We ran PBEsol on HfZr4N5 (R-3m) and found that its ΔH$_{f}$ is -2.0 eV/atom.
When CdO$_{2}$Zn (R3m) is calculated with PET-OMAD-S (machine-learned potential), the atomic volume is 14 A^3/atom.